DFT results

A self-trapped hole polaron in half-Heusler LaPdBi was studied in r²SCAN+rVV10 (remark: no self-trapped carrier was found), where its polaron binding energy equals 0.00 eV. Within DFT-r2SCAN, an excess electron self-trapped as a small polaron in MgGeTeO<sub>6</sub> (No. 163) is found to have a polaron binding energy of 0.22 eV, a trap level below the conduction band edge of 1.67 eV, a lattice distortion energy of 1.45 eV and a hopping activation energy E<sub>a</sub> of 0.22 eV. A self-trapped hole polaron in MgCdZn<sub>2</sub>Se<sub>4</sub> (No. 121) was studied in r²SCAN+rVV10 (remark: no self-trapped carrier was found), where its polaron binding energy equals 0.00 eV. Within r²SCAN+rVV10, an excess electron self-trapped as a small polaron in NaPrTe<sub>2</sub> (No. 227) (remark: no self-trapped carrier was found) is found to have a polaron binding energy of 0.00 eV. A self-trapped electron in Cd3ZnO4 (Pmn21) was studied in DFT-r2SCAN (remark: no self-trapped carrier was found), where its polaron binding energy equals 0.00 eV. A self-trapped hole polaron in PtSnTe (No. 29) was studied in DFT-r2SCAN (remark: no self-trapped carrier was found), where its polaron binding energy equals 0.00 eV. Within DFT-r2SCAN, an excess electron self-trapped as a small polaron in AgMoO<sub>2</sub>(PO<sub>4</sub>) (No. 14) is found to have a polaron binding energy of 0.52 eV, a trap level below the conduction band edge of 1.15 eV, a lattice distortion energy of 0.63 eV and a hopping activation energy E<sub>a</sub> of 0.16 eV. Within DFT-r2SCAN, a self-trapped hole polaron in Ga<sub>7</sub>BN<sub>8</sub> (No. 8) (remark: no self-trapped carrier was found) is found to have a polaron binding energy of 0.00 eV.